DFT results

Compound & Space group & System & Theory & Total energy change on exchanging the positions of two nearby atoms [eV] \\
\hline
ZrGeTe & P4/nmm & Ge and Te on each other's sites, charge: 0 & r2SCAN & 2.51 \\
monoclinic C$_{10}$H$_{14}$Cl$_4$CoN$_4$ & C2/c, No. 15 & Cl–N antisite pair, charge: 0 & r2SCAN+rVV10 & 5.43 \\